Values from experiment

UPt3 (hexagonal close-packed, P63/mmc, 8 atoms per cell) | lab-measured | conventional cell volume 142.8 Å³, or 17.84 Å³ per atom